At the DFT-r2SCAN level, Hf2NiGe2 (C2/m) shows an elastic tensor component C44 of 111 GPa, an elastic tensor component C55 of 75.3 GPa, an elastic tensor component C66 of 91.3 GPa, an elastic tensor component C15 of -10.6 GPa, an elastic tensor component C25 of 18.3 GPa and an elastic tensor component C35 of 8.7 GPa.

At the PET-OMat-S (machine-learned potential) level, tetragonal Zr3ZnIn2 (P4/mmm) shows a mean atomic volume of 21.0 Å³ per atom.

At the r²SCAN+rVV10 shifted to the HSE06 gap level, triclinic C14H6Dy2K2O18 (P-1) (remark: 4f levels left out) shows a direct optical absorption onset E_onset at 1 μm⁻¹ of 4.53 eV, a theoretical absorption onset energy minus bandgap of 0.01 eV, a direct optical absorption onset E_onset at 10 μm⁻¹ of 5.03 eV, a direct absorption coefficient at 589 nm of 0.00 per μm and an ideal solar conversion efficiency of a 0.5 micron thick PV cell without phonon-assisted absorption of 0.0 %.

At the DFT-r2SCAN level, rhombohedral Cs2RbRh3F12 (R-3m) shows a 5p orbital population per Cs atom (occupied states) of 6.0, a Cs 5p-band center vs. VBM (occupied states) of -6.59 eV, a 4p orbital population per Rb atom (occupied states) of 6.0, a Rb 4p-band center vs. VBM (occupied states) of -8.77 eV, a 4d orbital population per Rh atom (occupied states) of 7.1 and a Rh 4d-band center vs. VBM (occupied states) of -2.09 eV.

According to DFT-r2SCAN, tetragonal ZrNi2Ge2 (P4/nmm) has a density of states at the Fermi level of 0.40 per eV per atom.

At the r²SCAN+rVV10 level, orthorhombic Sr2RhPdBi4 (Amm2) shows a N(E_F) with SOC of 0.37 per eV per atom.

At the DFT-HSE06 level, orthorhombic K2CaCdBiSb (I2_12_12_1) shows a Γ-point frequency of the computational cell's topmost phonon branch of 203.1 cm^-1 and an E_mix (ref. K2CaCdSb2 and K2CaCdBi2, both P-4m2) of 1.250 meV per atom.

According to r²SCAN+rVV10, hexagonal Co(10-11) on AgAlTe2(110) has a shortest interfacial contact distance of 2.38 Å and a dipole potential step across the interface of 0.52 eV.

According to HSE06+SOC, wurtzite gallium monoarsenide (P6_3mc) has an intrinsic Seebeck coefficient at 600 K with DOS scattering of -995 μV/K and an intrinsic Seebeck coefficient at 900 K with DOS scattering of -662 μV/K.

According to r²SCAN+U, monoclinic Sr3CoRhO6 (C2/c) has an effective electron mass at 7° to the [10−1] direction of 18 m_e and an effective electron mass at 12° to the [101] direction of 29 m_e.

According to DFT-HSE06, Ge on P's site in beta-ZnP2 (P21/c) (site 4e at 0.08 0.74 0.89) has an emission FWHM at room temperature for hole capture in charge state -1 of 0.24 eV.

At the DFT-r2SCAN level, tetragonal Sc2ZrSnN (P4/mmm) shows an elastic tensor component C11 of 198 GPa, an elastic tensor component C12 of 79.7 GPa, an elastic tensor component C13 of 101 GPa, an elastic tensor component C33 of 186 GPa, an elastic tensor component C44 of 48.0 GPa and an elastic tensor component C66 of 83.6 GPa.